Compound  Space group  Theory  Result
MnO<sub>11</sub>P<sub>4</sub>  P2<sub>1</sub>/c, no. 14  r²SCAN+U  field gradient Vzz (Mn) 1.87 ×10²¹ V/m²; field gradient's asymmetry (Mn) 0.46; quadrupole coupling size (Mn) 14.9 MHz; highest NQR line (Mn) 4.31 MHz
CuFeMnO<sub>4</sub>  P4<sub>1</sub>22, no. 91  r²SCAN+U  field gradient Vzz (Cu) -1.62 ×10²¹ V/m²; field gradient's asymmetry (Cu) 0.86; quadrupole coupling size (Cu) 8.62 MHz; highest NQR line (Cu) 4.81 MHz; field gradient Vzz (Mn) -1.26 ×10²¹ V/m²; field gradient's asymmetry (Mn) 0.61